First-principles data

Formula & Symmetry & System & Method & Remark & Result \\
\hline
BiGa2AlS6 & C2/c & - & r²SCAN & - & number of 3p electrons per aluminum atom in filled states 1.6; number of 3p electrons per sulfur atom in filled states 4.7; centroid of the occupied S 3p PDOS (E$_{VBM}$ = 0) -2.35 eV \\
CoSi (110)/LaYO$_3$ (001) & - & - & r²SCAN+rVV10 & - & minimum interfacial distance 1.73 angstrom; interface dipole Δ 2.58 eV \\
ZnRh$_2$O$_4$ spinel & - & $\mathrm{N_{O}}$, optimal growth conditions for forming the defect & r²SCAN with HSE06 band edges & further charges may be stable & E$_{form}$ (E$_F$ at midgap) 2.15 eV \\
YCuGa$_6$ & #123 & - & r²SCAN & - & D$_{calc}$ 6.64 g/cm3; energy relative to the most stable decomposition products 23 meV per atom; cohesive energy 3.45 eV/atom; N(E$_F$) 0.17 per eV per atom \\